Electrons in Ba4Au2AsP in P2/m was studied in HSE06 + SOC, where its peak thermoelectric power factor per relaxation time at 300 K equals 7.0 ×10¹⁰ W/(m K² s), its peak thermoelectric power factor per relaxation time at 600 K equals 19 ×10¹⁰ W/(m K² s) and its peak thermoelectric power factor per relaxation time at 900 K equals 31 ×10¹⁰ W/(m K² s).

Ni₂Fe₅ in I4/mmm was studied in r2SCAN, where its root-mean-square displacement of iron along the c axis at 298 K equals 0.071 Å, its square root of the mean-square displacement (MSD) of Fe along an axis normal to c at 298 K equals 0.072 Å, its root-mean-square displacement of nickel along the c axis at 298 K equals 0.079 Å and its square root of the mean-square displacement (MSD) of Ni along an axis normal to c at 298 K equals 0.095 Å.

Within r2SCAN, In₃ZrY₂ in P4/mmm is found to have a free-carrier plasma frequency of 3.96 eV, an RMS Fermi velocity of 4.64 ×10⁵ m/s, a ρ0λ product of 16.5 ×10⁻¹⁶ Ω m², a smallest intraband plasma frequency of 2.96 eV, a max. plasma freq. of 4.37 eV and an electrical resistivity times electron mean free path (ρ·λ) for transport along the best axis of 13.5 ×10⁻¹⁶ Ω m².

Ni2AlSi in P63/mmc was studied in r2SCAN, where its ħω_p equals 5.9 eV, its root mean square electron velocity on the Fermi surface equals 0.78 ×10⁶ m/s, its spin-summed Fermi-level DOS equals 0.26 per eV per atom, its total e–ph coupling constant equals 0.18, its electron-phonon coupling parameter for transport equals 0.18 and its median phonon energy weighted by α_tr²F(ω)/ω equals 25 meV.

Within r2SCAN, Ag₃LaCa₂ in P4/mmm is found to have a La 5d orbital occupancy per atom of 2.5, a La 5d-band center vs. EF (occupied states) of -1.74 eV, a La 4f orbital occupancy per atom of 0.1, a La 4f-band center vs. EF (occupied states) of -1.58 eV, an Ag 4d orbital occupancy per atom of 9.8 and an Ag 4d-band center vs. EF (occupied states) of -5.05 eV.

Conduction electrons in BiSF in Pnma was studied in HSE06 + SOC, where its absolute Seebeck coefficient S(T = 900 K) at doping level N = 1e+18 cm⁻³ equals -690 μV K⁻¹, its absolute Seebeck coefficient S(T = 900 K) at doping level N = 1e+19 cm⁻³ equals -492 μV K⁻¹, its absolute Seebeck coefficient S(T = 900 K) at doping level N = 1e+20 cm⁻³ equals -295 μV K⁻¹ and its absolute Seebeck coefficient S(T = 900 K) at doping level N = 1e+21 cm⁻³ equals -116 μV K⁻¹.

FeCuBr₂I₂ in P1 ((010)-plane biaxial strain: +2%) was studied in PBEsol, where its volume equals 32.1 Å³ per atom.

Within r2SCAN, Zr4BN in Imma is found to have an interband imaginary permittivity ε″ at 0.5 eV of 47, an interband imaginary permittivity ε″ at 0.75 eV of 44, an interband imaginary permittivity ε″ at 1 eV of 44, an interband imaginary permittivity ε″ at 1.25 eV of 34, an interband imaginary permittivity ε″ at 1.5 eV of 24 and an interband imaginary permittivity ε″ at 2 eV of 15.